Computed values

We ran r2SCAN+D3(BJ) on Cu2SeI2 (Pmmm) and found that its conventional cell volume is 151.8 Å³ and its number of atoms in the cell is 5.
We ran LAK on GeSb<sub>2</sub>S<sub>4</sub> (I-4m2, #119) and found that its cell volume V is 339.7 Å³ and its number of formula units Z is 2.
We ran SevenNet-l3i5 (machine-learned potential) on NiAs-type chromium antimonide (P6<sub>3</sub>/mmc, #194) and found that its volume of the conventional unit cell is 81.94 Å³ and its number of atoms in the cell is 4.
When KIr4Si3 (P4/mmm) is calculated with r2SCAN, the conventional cell volume is 143.7 Å³ and the number of formula units Z is 1.
When Bi<sub>2</sub>InSbTe<sub>6</sub> (Pm, #6) is calculated with PBE+D3, the unit cell volume is 337.5 Å³ and the number of formula units Z is 1.
When NbAu<sub>4</sub> (I4/m, #87) is calculated with PET-OMat-S (machine-learned potential), the unit-cell volume is 178.1 Å³ and the number of atoms in the cell is 10.
We ran PBEsol+D3(BJ) on Sn<sub>2</sub>CTe<sub>6</sub> (C222, #21) and found that its cell volume (Z = 2) is 715.6 Å³ and its volume per atom is 39.76 Å³.
When Mg<sub>2</sub>CdZnTe<sub>4</sub> (P1, #1) is calculated with PBE, the volume of the conventional unit cell is 538.1 Å³ and the number of atoms in the cell is 16.
When CaB<sub>2</sub>GeO<sub>6</sub> (R-3, #148) is calculated with PBEsol, the volume of the conventional unit cell (hexagonal axes) is 300.6 Å³ and the number of atoms in the cell is 30.
We ran PET-MAD-S 1.6 (machine-learned potential) on Sn<sub>5</sub>S<sub>3</sub>Te<sub>2</sub> (Immm, #71) and found that its unit-cell volume (20 atoms) is 557.4 Å³.
We ran GFN1-xTB (tight binding) on SnSiGe<sub>8</sub>C<sub>2</sub> (Cm, #8) and found that its volume of the conventional unit cell (24 atoms) is 483.6 Å³ and its volume per atom is 20.15 Å³.
We ran LDA on MgZnO<sub>2</sub> (P3m1, #156) and found that its cell volume V is 46.52 Å³ and its number of formula units Z is 1.